First-principles data

Task: estimate the HISS result for intermetallic ZrNbRu2 (Fm-3m).
Answer: cell volume 259.0 Å³, number of formula units Z 4 and volume per atom 16.19 Å³

Q: What does r2SCAN give for zinc titanium molybdenum nitride (Zn2TiMoN4) (P63mc)?
A: The cell volume (16 atoms) is 168.0 Å³.